Calculated properties

Calculations on ZnHgS₂ [No. 26] with r2SCAN meta-GGA yield a unit cell volume (8 atoms) of 180.4 Å³ and a volume per atom of 22.55 Å³.

Calculations on LaSbS₃ [No. 14] with HSE06+D3 yield a unit cell volume (Z = 4) of 478.2 Å³.

Calculations on Nb₂HfN [No. 129] with r2SCAN+SOC yield a unit-cell volume of 120.6 Å³ and a number of atoms in the cell of 8.

With DFT (PBEsol), we obtain for MgCd₅SSe₅ [No. 146] a volume of the conventional unit cell (hexagonal axes, Z = 3) of 978.6 Å³.

With r2SCAN meta-GGA, we obtain for Al₂La₈Ge [No. 12] a volume of the unit cell of 687.3 Å³, a number of atoms in the cell of 22 and a volume per atom of 31.24 Å³.

With r2SCAN meta-GGA, we obtain for FrRbAg2Te2 [C2/m] a unit cell volume (Z = 2) of 441.9 Å³.

With HSE06 hybrid DFT, we obtain for AuNb₅ [No. 65] a cell volume of 211.3 Å³, a number of formula units Z of 2 and a volume per atom of 17.61 Å³.

Calculations on GaInAsSb [No. 6] with PET-OMat-S (machine-learned potential) yield a volume of the conventional unit cell of 239.2 Å³ and a number of formula units Z of 2.

With DFT (PBEsol), we obtain for CaCu2Si2 [I4/mmm] a conventional cell volume of 157.4 Å³ and a number of formula units Z of 2.

With r2SCAN+rVV10, we obtain for CdMg₂As₂ [No. 156] a conventional cell volume of 107.4 Å³, a number of formula units Z of 1 and a volume per atom of 21.48 Å³.

Calculations on In₂Pd₄Ti₃ZrSb₂ [No. 5] with HSE06 hybrid DFT yield a unit cell volume of 477.2 Å³, a number of formula units Z of 2 and a volume per atom of 19.88 Å³.

Calculations on Al2O3 [P63/mmc] with HSE06 hybrid DFT yield a unit-cell volume of 89.96 Å³ and a number of formula units Z of 2.

Calculations on CaNiPN [P4/nmm] with HSE06 hybrid DFT yield a unit cell volume of 107.3 Å³ and a number of formula units Z of 2.

With r2SCAN+D3, we obtain for wurtzite-stannite CdLi₂GeS₄ a unit cell volume (16 atoms) of 333.4 Å³.

With r2SCAN meta-GGA, we obtain for Hf₂SrBa₃S₈ [No. 5] a volume of the unit cell of 850.2 Å³ and a number of formula units Z of 2.

With r2SCAN meta-GGA, we obtain for GaZnCo₂ [No. 139] a unit cell volume of 93.92 Å³, a number of formula units Z of 2 and a volume per atom of 11.74 Å³.

Calculations on L10 CuNi [No. 123] with DFT (PBEsol) yield a volume of the unit cell (2 atoms) of 21.59 Å³.

With r2SCAN meta-GGA, we obtain for Ba₂P₂O₅ [No. 123] a unit cell volume of 124.5 Å³ and a number of atoms in the cell of 9.

Calculations on NpBaNa₂Br₈ [No. 10] with r2SCAN+rVV10 yield a cell volume (12 atoms) of 419.4 Å³.

Calculations on Al₈Pt₃Ni [No. 221] with HSE06 hybrid DFT yield a unit-cell volume of 199.3 Å³ and a number of formula units Z of 1.

With r2SCAN meta-GGA, we obtain for KAgHfS3 [Cmcm] a conventional cell volume (Z = 4) of 547.0 Å³.

With DFT (PBEsol), we obtain for CaCd2S3 [Cmmm] a volume of the unit cell of 283.0 Å³ and a number of formula units Z of 2.

With r2SCAN+rVV10, we obtain for Cs2K2ZnP2 [R-3m] a conventional cell volume (hexagonal axes) of 789.8 Å³ and a number of formula units Z of 3.

With HSE06 hybrid DFT, we obtain for NaZnP [P4/nmm] a cell volume of 113.3 Å³, a number of formula units Z of 2 and a volume per atom of 18.89 Å³.

Calculations on Ir₂CsP₂ [No. 139] with r2SCAN+rVV10 yield a volume of the unit cell (10 atoms) of 220.3 Å³.

Calculations on Mg₂CaSbAs [No. 156] with PET-OMAD-S (machine-learned potential) yield a volume of the unit cell of 126.3 Å³ and a number of formula units Z of 1.

With r2SCAN meta-GGA, we obtain for Ni₂SrAs₂ [No. 139] a unit cell volume of 181.6 Å³, a number of formula units Z of 2 and a volume per atom of 18.16 Å³.

Calculations on SrRh2Ga2 [I4/mmm] with r2SCAN meta-GGA yield a cell volume (10 atoms) of 192.3 Å³ and a volume per atom of 19.23 Å³.

Calculations on Al₂InSb₃ [No. 156] with PET-MAD-S 1.6 (machine-learned potential) yield a unit cell volume (12 atoms) of 374.8 Å³.

With DFT (PBEsol), we obtain for PtCo₂Fe [No. 99] a volume of the unit cell of 47.86 Å³, a number of formula units Z of 1 and a volume per atom of 11.97 Å³.

Calculations on LiAl3Sb2Te2 [F-43m] with r2SCAN meta-GGA yield a volume of the unit cell of 1885 Å³ and a number of atoms in the cell of 64.

With LAK, we obtain for CaBaNH [No. 186] a unit-cell volume of 159.1 Å³ and a number of formula units Z of 2.